DFT results

Calculations on LaNiSi₂ [Cmcm] with DFT-r2SCAN yield an elastic tensor component C44 of 91.5 GPa, an elastic tensor component C55 of 64.8 GPa and an elastic tensor component C66 of 86.5 GPa.

Calculations on SrCa2P2 [P-3m1] with r2SCAN+rVV10 yield an elastic tensor component C11 of 83.1 GPa, an elastic tensor component C12 of 36.5 GPa, an elastic tensor component C13 of 31.2 GPa, an elastic tensor component C33 of 53.2 GPa, an elastic tensor component C44 of 37.0 GPa and an elastic tensor component C14 of -6.7 GPa.

With DFT-r2SCAN, we obtain for Y₂ScHfP₄ [P2/m] an elastic tensor component C11 of 203 GPa, an elastic tensor component C12 of 51.8 GPa, an elastic tensor component C13 of 67.9 GPa, an elastic tensor component C22 of 203 GPa, an elastic tensor component C23 of 67.8 GPa and an elastic tensor component C33 of 189 GPa.

With DFT-r2SCAN, we obtain for Y₃Cu₂Zn [P3̄m1] an elastic tensor component C11 of 122 GPa, an elastic tensor component C12 of 47.9 GPa, an elastic tensor component C13 of 44.4 GPa, an elastic tensor component C33 of 126 GPa, an elastic tensor component C44 of 34.7 GPa and an elastic tensor component C14 of -2.9 GPa.